{"formula": "Cs2PdI2Cl4", "sg": "I4/mmm", "xc": "r²SCAN", "Fröhlich binding energy for holes [meV]": 48, "binding energy E_b of the Frohlich electron polaron [meV]": 24}